r²SCAN predicts that intermetallic MgHf5 [P-62m] has an energy above hull of 71 meV/atom, a cohesive energy of 5.52 eV/atom, a states at Fermi level of 0.66 per eV per atom, an unenhanced Sommerfeld coefficient of 9.36 mJ/(mol K²), a density of 11.49 g/cm³ and a formation energy with spin-orbit coupling of 0.069 eV/atom.

r²SCAN predicts that the yttrium palladium arsenide YPdAs2 [P4/nmm] has an energy above hull of 126 meV/atom, a cohesive energy of 4.45 eV/atom, a states at Fermi level of 0.73 per eV per atom, an unenhanced Sommerfeld coefficient of 6.88 mJ/(mol K²) and a density of 7.29 g/cm³.

r²SCAN predicts that the ytterbium manganese rhodium germanide YbMnRhGe2 [I-4m2] has an energy above hull of 9 meV/atom, a cohesive energy of 4.41 eV/atom, a states at Fermi level of 1.01 per eV per atom, an unenhanced Sommerfeld coefficient of 11.90 mJ/(mol K²), a density of 9.02 g/cm³ and a formation energy with spin-orbit coupling of -0.729 eV/atom.

PBEsol+DMFT gives CoRh6Ag [P4/mmm] (remark: not the ground state) an electronic heat capacity coefficient γ of 63.952 mJ/(mol K²).

r²SCAN predicts that Zr3Mn2Fe [P4/mmm] has an energy above hull of 119 meV/atom, a cohesive energy of 4.71 eV/atom, a states at Fermi level of 0.96 per eV per atom, an unenhanced Sommerfeld coefficient of 13.50 mJ/(mol K²) and a density of 6.69 g/cm³.

a learned potential, harmonic, on a structure that the potential relaxed and DFT didn't predicts that InSi2P [Pmn21] has a ratio of the lowest phonon gap's upper edge to its lower (1 if there is no gap) by a learned potential of 1.05, a zero-point energy by a learned potential of 51.3 meV per atom and a vibrational entropy at 298 K by a learned potential of 99.2 J/(mol K).

PBEsol+DMFT predicts that Pd2PtNi5 [Cmmm] has an electronic heat capacity coefficient γ of 125.68 mJ/(mol K²).

r²SCAN gives intermetallic YbZn11 [I41/amd] an energy above hull of 0.0 meV/atom, a cohesive energy of 1.73 eV/atom, a states at Fermi level of 0.21 per eV per atom, an unenhanced Sommerfeld coefficient of 5.9 mJ/(mol K²), a density of 8.08 g/cm³ and a formation energy with spin-orbit coupling of -0.216 eV/atom.

a learned potential, harmonic, on a structure that the potential relaxed and DFT didn't predicts that the sodium silver aluminum fluoride Na5AgAl2F12 [R3] has a ratio of the lowest phonon gap's upper edge to its lower (1 if there is no gap) by a learned potential of 1.03, a zero-point energy by a learned potential of 52.6 meV per atom and a vibrational entropy at 298 K by a learned potential of 498 J/(mol K).

r²SCAN gives Zr5Sb3Se [P63/mcm] an energy above hull of 33 meV/atom, a cohesive energy of 5.25 eV/atom, a states at Fermi level of 0.61 per eV per atom, an unenhanced Sommerfeld coefficient of 12.96 mJ/(mol K²), a density of 7.71 g/cm³ and a formation energy with spin-orbit coupling of -0.955 eV/atom.

r²SCAN predicts that intermetallic AgGa4Al [C2/c] has an energy above hull of 123 meV/atom, a cohesive energy of 2.86 eV/atom, a states at Fermi level of 0.36 per eV per atom, an unenhanced Sommerfeld coefficient of 5.16 mJ/(mol K²) and a density of 6.43 g/cm³.

r²SCAN gives the yttrium indium tin carbide Y4InSnC2 [P-6m2] an energy above hull of 86 meV/atom, a cohesive energy of 5.27 eV/atom, a states at Fermi level of 0.30 per eV per atom, an unenhanced Sommerfeld coefficient of 5.60 mJ/(mol K²), a density of 5.59 g/cm³ and a formation energy with spin-orbit coupling of -0.604 eV/atom.

GGA-PBEsol gives the scandium yttrium nitride ScYN2 [P4/nmm] a lowest optical phonon at the zone centre (negative if imaginary) of 135.8 cm⁻¹, a mean linear thermal expansion coefficient at 300 K of 9.128 10⁻⁶/K, a thermal expansion coefficient across the c axis at 300 K of 8.741 10⁻⁶/K, a thermal expansion coefficient along the c axis at 300 K of 9.902 10⁻⁶/K, a mean Grüneisen parameter at 300 K of 1.934 and a heat capacity at constant pressure at 300 K of 81.44 J/(mol K).

r2SCAN+rVV10 gives glassy Si0.62Al0.38O0.525N0.857 (remark: a learned potential made the glass) a vibrational entropy at 300 K of 1.38 k_B per atom and a zero-point energy of 104 meV/atom.

GGA-PBEsol predicts that the palladium boride PdB [P-3m1] has an entropy at 298.15 K of 41.10 J/(mol K).

r²SCAN predicts that intermetallic Ca2Zn12Al5 [R-3m] has an energy above hull of 32 meV/atom, a cohesive energy of 2.28 eV/atom, a states at Fermi level of 0.23 per eV per atom, an unenhanced Sommerfeld coefficient of 10.5 mJ/(mol K²) and a density of 5.34 g/cm³.

GGA-PBEsol gives 3R-silver indium oxide (AgInO2) (remark: doubtful: it relaxed to a cell whose proportions differ from the given one's by over 8%) a mean linear thermal expansion coefficient at 300 K of 6.083 10⁻⁶/K, a mean Grüneisen parameter at 300 K of 0.922, a heat capacity at constant pressure at 300 K of 83.00 J/(mol K) and an entropy at 298.15 K of 107.96 J/(mol K).

PET-MAD, harmonic, at constant volume, on a structure that the potential relaxed and DFT didn't gives CrHfO5 [P41212] a harmonic heat capacity at 298 K by a learned potential of 125.3 J/(mol K).

PBEsol+DMFT gives the cobalt boride Co5B2 [C2/c] an electronic heat capacity coefficient γ of 58.331 mJ/(mol K²).

r²SCAN gives Li4(OH)3Cl [P21/m] a vibrational entropy (50 K) of 11 J/(mol K), a vibrational entropy (100 K) of 40 J/(mol K), a vibrational entropy (200 K) of 107 J/(mol K), a vibrational entropy (298 K) of 169 J/(mol K), a vibrational entropy (600 K) of 315 J/(mol K) and a vibrational entropy (1000 K) of 436 J/(mol K).

In the lab, Ga2O3 (C2/m) shows a linear thermal expansion coefficient of 7 10⁻⁶/K, a heat capacity of 91.84 J/(mol K) (298 K) and a standard entropy of 85 J/(mol K) (β, monoclinic). r²SCAN gives β-gallium sesquioxide (Ga2O3) [C2/m] a mean linear thermal expansion coefficient at 300 K of 4.636 10⁻⁶/K, a mean Grüneisen parameter at 300 K of 0.877, a heat capacity at constant pressure at 300 K of 91.70 J/(mol K) and an entropy at 298.15 K of 85.95 J/(mol K).

PBEsol+DMFT predicts that the cadmium copper bismuth sulfide CdCuBi4S8 [C2/m] has an electronic heat capacity coefficient γ of 13.83 mJ/(mol K²).

PBEsol+DMFT predicts that Ta2NbIr [Fm-3m] has an electronic heat capacity coefficient γ of 3.952 mJ/(mol K²).

r²SCAN predicts that EuBi2O4Br [P4/mmm] has a vibrational entropy (50 K) of 29.6 J/(mol K), a vibrational entropy (100 K) of 80.8 J/(mol K), a vibrational entropy (200 K) of 166.4 J/(mol K), a vibrational entropy (298 K) of 231.2 J/(mol K), a vibrational entropy (600 K) of 360.0 J/(mol K) and a vibrational entropy (1000 K) of 459.2 J/(mol K).